Simulation summary

Compound, experiment, Method, Remark, Result
P63mc MgTe(10-10) on P21/c La2SiO5(100), -, r²SCAN+rVV10 with HSE06 band edges, -, band offset VBM(MgTe) − VBM(La2SiO5) 2.67 eV; band offset CBM(MgTe) − CBM(La2SiO5) -0.454 eV
orthorhombic Na2PtO2(011)/trigonal PtS2(0001), -, r²SCAN+rVV10 with HSE06 band edges, -, band offset VBM(Na2PtO2) − VBM(PtS2) 0.02 eV; band offset CBM(Na2PtO2) − CBM(PtS2) 2.00 eV
tetragonal AlInP2(001) [zincblende (100)]/tetragonal BaMoO4(001), -, r²SCAN+rVV10 with HSE06 band edges, -, band offset VBM(AlInP2) − VBM(BaMoO4) 3.96 eV; band offset CBM(AlInP2) − CBM(BaMoO4) 0.62 eV
"tetragonal ZrO2(001)/tetragonal MnF2(100), coincidence cell 2", -, r²SCAN+rVV10 with HSE06 band edges, -, band offset VBM(ZrO2) − VBM(MnF2) -1.40 eV; band offset CBM(ZrO2) − CBM(MnF2) -0.525 eV
cubic GaAs(110)/cubic CdTe(110), "the interface of GaAs with CdTe: valence band offset 0.21 eV (in size, (110) face, crystalline CdTe on cleaved GaAs(110), photoemission), conduction band offset 0.13 eV (in size, (110) face, crystalline CdTe on cleaved GaAs(110), photoemission)", r²SCAN+rVV10 with HSE06 band edges, -, band offset VBM(GaAs) − VBM(CdTe) 0.450 eV; band offset CBM(GaAs) − CBM(CdTe) 0.464 eV
trigonal CaCd2P2(10-11)/hexagonal BeO(10-10), -, r²SCAN+rVV10 with HSE06 band edges, -, band offset VBM(CaCd2P2) − VBM(BeO) 4.35 eV; band offset CBM(CaCd2P2) − CBM(BeO) -3.62 eV
tetragonal ZrO2(101)/trigonal HfS2(0001), -, r²SCAN+rVV10 with HSE06 band edges, -, band offset VBM(ZrO2) − VBM(HfS2) -0.77 eV; band offset CBM(ZrO2) − CBM(HfS2) 3.08 eV
P-43m Cu3TaS4(110) on R3c BiFeO3(11-20), -, r²SCAN+rVV10 with HSE06 band edges, -, band offset VBM(Cu3TaS4) − VBM(BiFeO3) 0.86 eV; band offset CBM(Cu3TaS4) − CBM(BiFeO3) 0.32 eV
cubic SiGe(110)/tetragonal InGaP2(100) [zincblende (110)], -, r²SCAN+rVV10 with dielectric-dependent hybrid r²SCAN band edges, not checked against measurements, band offset VBM(SiGe) − VBM(InGaP2) 0.64 eV; band offset CBM(SiGe) − CBM(InGaP2) -0.25 eV
monoclinic HfO2(10-1)/orthorhombic AlInN2(110) [wurtzite (10-10)], -, r²SCAN+rVV10 with HSE06 band edges, -, band offset VBM(HfO2) − VBM(AlInN2) -1.28 eV; band offset CBM(HfO2) − CBM(AlInN2) 1.87 eV
orthorhombic ScAlO3(001)/cubic BaF2(110), -, r²SCAN+rVV10 with HSE06 band edges, -, band offset VBM(ScAlO3) − VBM(BaF2) 2.50 eV; band offset CBM(ScAlO3) − CBM(BaF2) 0.202 eV
orthorhombic CaCl2(100)/rhombohedral CuAlO2(01-12), -, r²SCAN+rVV10 with HSE06 band edges, -, band offset VBM(CaCl2) − VBM(CuAlO2) -2.21 eV; band offset CBM(CaCl2) − CBM(CuAlO2) 1.34 eV
monoclinic SrAl4O7(110)/tetragonal SnO(001), -, r²SCAN+rVV10 with HSE06 band edges, -, band offset VBM(SrAl4O7) − VBM(SnO) -2.99 eV; band offset CBM(SrAl4O7) − CBM(SnO) 2.35 eV
tetragonal TbVO4(110)/monoclinic Ba2TiO4(010), -, r²SCAN+rVV10 with HSE06 band edges, 4f levels left out, band offset VBM(TbVO4) − VBM(Ba2TiO4) -2.01 eV; band offset CBM(TbVO4) − CBM(Ba2TiO4) -3.32 eV
TiO2(112) [I41/amd]/tetragonal CaWO4(001), -, r²SCAN+rVV10 with HSE06 band edges, -, band offset VBM(TiO2) − VBM(CaWO4) 0.859 eV; band offset CBM(TiO2) − CBM(CaWO4) -1.13 eV
Fm-3m LiBr(100) on P3121 Te(10-10), -, r²SCAN+rVV10 with HSE06 band edges, -, band offset VBM(LiBr) − VBM(Te) -2.52 eV; band offset CBM(LiBr) − CBM(Te) 3.21 eV
tetragonal NdOCl(001)/cubic Ag3PO4(100), -, r²SCAN+rVV10 with HSE06 band edges, 4f levels left out, band offset VBM(NdOCl) − VBM(Ag3PO4) -0.799 eV; band offset CBM(NdOCl) − CBM(Ag3PO4) 3.37 eV
"trigonal ZrS2(0001)/hexagonal BN(0001), coincidence cell 2", -, r²SCAN+rVV10 with HSE06 band edges, -, band offset VBM(ZrS2) − VBM(BN) -0.135 eV; band offset CBM(ZrS2) − CBM(BN) -3.98 eV
tetragonal SnO(001)/orthorhombic Bi2TeO5(100), -, r²SCAN+rVV10 with HSE06 band edges, -, band offset VBM(SnO) − VBM(Bi2TeO5) 2.18 eV; band offset CBM(SnO) − CBM(Bi2TeO5) -0.666 eV
orthorhombic GeS(001)/cubic Si(100), -, r²SCAN+rVV10 with HSE06 band edges, -, band offset VBM(GeS) − VBM(Si) 0.190 eV; band offset CBM(GeS) − CBM(Si) 0.763 eV
P-4m2 InGaP2(100) [zincblende (110)] on Fd-3m Lu2Sn2O7(110), -, r²SCAN+rVV10 with HSE06 band edges, -, band offset VBM(InGaP2) − VBM(Lu2Sn2O7) 2.46 eV; band offset CBM(InGaP2) − CBM(Lu2Sn2O7) -0.212 eV
"Fm-3m BaF2(110) on F-43m InAs(110), fit 3", -, r²SCAN+rVV10 with HSE06 band edges, -, band offset VBM(BaF2) − VBM(InAs) -5.16 eV; band offset CBM(BaF2) − CBM(InAs) 3.38 eV
cubic Li2S(111)/tetragonal Ag2BaGeS4(100), -, r²SCAN+rVV10 with HSE06 band edges, -, band offset VBM(Li2S) − VBM(Ag2BaGeS4) -0.49 eV; band offset CBM(Li2S) − CBM(Ag2BaGeS4) 2.21 eV
cubic Mg2GeO4(110)/cubic BAs(110), -, r²SCAN+rVV10 with HSE06 band edges, -, band offset VBM(Mg2GeO4) − VBM(BAs) -2.32 eV; band offset CBM(Mg2GeO4) − CBM(BAs) 1.17 eV